DFT results

| Compound | Symmetry | Case | Method | Remark | Conduction-band effective mass [m_e] |
|---|---|---|---|---|---|
| ordered SrSe0.25Te0.75 | Cmmm | under uniaxial strain of +2.4% in the [100] direction | PBEsol+D3 | doubtful | 0.36 |
| manganese tin oxide Mn2Sn3O8 | C2/m | - | r²SCAN+U | - | 0.31 |